Computed values

[MACE-MPA-0 (machine-learned potential)] CuZn₂GaTe₄ (I-42m), under biaxial strain of +0.8% in the (100) plane: volume = 29 Å³/atom
[BEEF-vdW] TiPt₇ (I4/mmm), under biaxial strain of +1% in the (001) plane: volume = 16 Å³/atom